DFT results

DFT (r2SCAN) gives CaCu₃Y₂ (P4/mmm, no. 123) a real part of the dielectric constant at a wavelength of 633 nm of -3.3 and an imaginary dielectric function ε_2(633 nm) of 5.3. DFT (r2SCAN) predicts that CaLaSi₄ (I4̄m2, no. 119) has a real part of the dielectric constant at a wavelength of 633 nm of -0.85 and an imaginary dielectric function ε_2(633 nm) of 18. DFT (r2SCAN) predicts that MnPt2Au (I4/mmm) has a real part of the dielectric constant at a wavelength of 633 nm of 0.99 and an imaginary dielectric function ε_2(633 nm) of 29. DFT (r2SCAN) predicts that Ca₅Ge₂P (Pbam, no. 55) has a real part of the dielectric constant at a wavelength of 633 nm of 12 and an imaginary dielectric function ε_2(633 nm) of 13. DFT (r2SCAN) gives GaHoPt (Pnma, no. 62) a real part of the dielectric constant at a wavelength of 633 nm of -2.1 and an imaginary dielectric function ε_2(633 nm) of 13. r²SCAN+rVV10 predicts that Bi₂InZr₂ (P4/mbm, no. 127) has a real part of the dielectric constant at a wavelength of 633 nm of 5.5 and an imaginary dielectric function ε_2(633 nm) of 23. DFT (r2SCAN) predicts that AlAu₆Ga₂ (C2/m, no. 12) has a real part of the dielectric constant at a wavelength of 633 nm of -20 and an imaginary dielectric function ε_2(633 nm) of 18. DFT (r2SCAN) predicts that Ir₁₂Sc₂Si₇ (P6̄, no. 174) has a real part of the dielectric constant at a wavelength of 633 nm of 6.6 and an imaginary dielectric function ε_2(633 nm) of 25. DFT (r2SCAN) gives AuGaV₆ (Pm3̄, no. 200) a real part of the dielectric constant at a wavelength of 633 nm of 0.31 and an imaginary dielectric function ε_2(633 nm) of 29. DFT (r2SCAN) gives GePd₆Sr₂ (P3̄m1, no. 164) a real part of the dielectric constant at a wavelength of 633 nm of -0.80 and an imaginary dielectric function ε_2(633 nm) of 17. DFT (r2SCAN) predicts that Bi₂Pd₃S₂ (C2/m, no. 12) has a real part of the dielectric constant at a wavelength of 633 nm of 0.08 and an imaginary dielectric function ε_2(633 nm) of 18. DFT (r2SCAN) gives YNiGe2 (Immm) a real part of the dielectric constant at a wavelength of 633 nm of 4.3 and an imaginary dielectric function ε_2(633 nm) of 19. DFT (r2SCAN) gives As₄Ni₄Sc₃ (Immm, no. 71) a real part of the dielectric constant at a wavelength of 633 nm of 3.3 and an imaginary dielectric function ε_2(633 nm) of 21. DFT (r2SCAN) gives MgNiY (Pmma, no. 51) a real part of the dielectric constant at a wavelength of 633 nm of -5.3 and an imaginary dielectric function ε_2(633 nm) of 16. DFT (r2SCAN) predicts that B₂CoCr₂ (P4/mbm, no. 127) has a real part of the dielectric constant at a wavelength of 633 nm of 5.3 and an imaginary dielectric function ε_2(633 nm) of 24. DFT (r2SCAN) predicts that AlHfRu₂ (P4/mmm, no. 123) has a real part of the dielectric constant at a wavelength of 633 nm of 13 and an imaginary dielectric function ε_2(633 nm) of 12. DFT (r2SCAN) predicts that In₅Mg₈Pt (I4̄m2, no. 119) has a real part of the dielectric constant at a wavelength of 633 nm of -24 and an imaginary dielectric function ε_2(633 nm) of 25. DFT (r2SCAN) gives Mn3Rh4Ge (I4/mmm) a real part of the dielectric constant at a wavelength of 633 nm of 1.1 and an imaginary dielectric function ε_2(633 nm) of 19. DFT (r2SCAN) gives Al₂Au₂Cu (Pmmn, no. 59) a real part of the dielectric constant at a wavelength of 633 nm of -12 and an imaginary dielectric function ε_2(633 nm) of 6.4. DFT (r2SCAN) predicts that Y5NiS4 (C2/m) has a real part of the dielectric constant at a wavelength of 633 nm of -1.8 and an imaginary dielectric function ε_2(633 nm) of 7.8. DFT (r2SCAN) predicts that ScPt9Sb2 (P4/mmm) has a real part of the dielectric constant at a wavelength of 633 nm of 15 and an imaginary dielectric function ε_2(633 nm) of 29. DFT (r2SCAN) gives InSn₃Y₄ (Pmm2, no. 25) a real part of the dielectric constant at a wavelength of 633 nm of 8.5 and an imaginary dielectric function ε_2(633 nm) of 15. DFT (r2SCAN) gives AlB₂Mg₂Rh₅ (P4/mbm, no. 127) a real part of the dielectric constant at a wavelength of 633 nm of 0.85 and an imaginary dielectric function ε_2(633 nm) of 15. DFT (r2SCAN) gives NbMnIr2 (P4/mmm) a real part of the dielectric constant at a wavelength of 633 nm of 11 and an imaginary dielectric function ε_2(633 nm) of 33. DFT (r2SCAN) gives Al₇Au₃La (R3̄c, no. 167) a real part of the dielectric constant at a wavelength of 633 nm of 2.2 and an imaginary dielectric function ε_2(633 nm) of 32. DFT (r2SCAN) predicts that TaZn₆Zr (P4/mmm, no. 123) has a real part of the dielectric constant at a wavelength of 633 nm of 0.51 and an imaginary dielectric function ε_2(633 nm) of 12. r²SCAN+rVV10 predicts that Te₃Zr₂ (R3̄, no. 148) has a real part of the dielectric constant at a wavelength of 633 nm of 4.0 and an imaginary dielectric function ε_2(633 nm) of 11. DFT (r2SCAN) gives NbNiSb (Pnma, no. 62) a real part of the dielectric constant at a wavelength of 633 nm of 4.0 and an imaginary dielectric function ε_2(633 nm) of 20. DFT (r2SCAN) predicts that BaMnAgP (P4/nmm) has a real part of the dielectric constant at a wavelength of 633 nm of 2.5 and an imaginary dielectric function ε_2(633 nm) of 7.4. DFT (r2SCAN) predicts that CoGa₈Zr₂ (P4/mmm, no. 123) has a real part of the dielectric constant at a wavelength of 633 nm of 1.9 and an imaginary dielectric function ε_2(633 nm) of 23. DFT (r2SCAN) gives CoPTe (Pmn2₁, no. 31) a real part of the dielectric constant at a wavelength of 633 nm of 22 and an imaginary dielectric function ε_2(633 nm) of 22. DFT (r2SCAN) gives YNiGa4 (Cmcm) a real part of the dielectric constant at a wavelength of 633 nm of -3.6 and an imaginary dielectric function ε_2(633 nm) of 27.